Simulation summary

PbSrPBr (space group R3m), +1.5% uniaxial strain along [1-100], other dimensions held by mBEEF → hole effective mass (harmonic mean over directions) 0.979 m0
FrCmTe2 (space group R-3m) by r2SCAN+rVV10 → m*_DOS (electrons) 0.87 m0, NC (300 K) 2e+19 cm^-3, ΔE to next CB (same spin) 0.23 eV, hole effective mass mh* 0.69 m0, valence-band density-of-states effective mass 1.1 m0, valence band effective density of states Nv at 300 K 2.9e+19 cm^-3
LaAlSe3 (space group C2/m) by r2SCAN+rVV10 → 44 component of the elastic stiffness tensor in Voigt notation 32.5 GPa, 55 component of the elastic stiffness tensor in Voigt notation 39.5 GPa, 66 component of the elastic stiffness tensor in Voigt notation 22.3 GPa, 15 component of the elastic stiffness tensor in Voigt notation 13.4 GPa, 25 component of the elastic stiffness tensor in Voigt notation 3.4 GPa, 35 component of the elastic stiffness tensor in Voigt notation 13.4 GPa
intermetallic Sc6AuAl5 (space group Cmmm) by r2SCAN → atomic volume 19 Å^3/atom
silver indium sulfide AgInS2 (space group R-3m), F incorporated on the S sublattice (F_S) by r2SCAN with HSE06 band edges → (+1/0) charge transition level above the VBM 0.90 eV, (+1/0) charge transition level below the CBM 0.01 eV
intermetallic Sc2NiPt9 (space group P4/mmm) by r2SCAN → main component Vzz of the EFG tensor at Sc -0.19 ×10²¹ V/m², (Vxx − Vyy)/Vzz at the Sc site 0.04, magnitude of CQ(Sc) 1.03 MHz, highest Sc NQR frequency 0.221 MHz, main component Vzz of the EFG tensor at Ni 2.37 ×10²¹ V/m², (Vxx − Vyy)/Vzz at the Ni site 0.19
RbGdBeF6 (space group P21/m) by r2SCAN → ΔE_hull 0.0 meV per atom, cohesion energy 5.39 eV atom⁻¹, mass density 4.78 g/cm^3
thallium indium oxide Tl3InO3 (space group P2_1/m) by r2SCAN+rVV10 → electron effective mass along [010] 0.19 m0, electron effective mass along an axis tilted 3 degrees from [101] 0.33 m0, electron effective mass along an axis tilted 14 degrees from [10−1] 0.40 m0